Calculated properties

With r²SCAN, we obtain for Ag7Zn3Ga2 (space group Fmmm, #69) an avg. Bader vol. (Ag) of 17.5 Å3, an avg. Bader vol. (Zn) of 13.8 Å3 and an avg. Bader vol. (Ga) of 15.8 Å3.
With DFT-LDA, we obtain for ordered In0.5Ga0.5P0.5As0.5 (space group R3m, #160) ((0001) in-plane biaxial strain of -4.5%) an average volume per atom of 22.0 Å³/atom.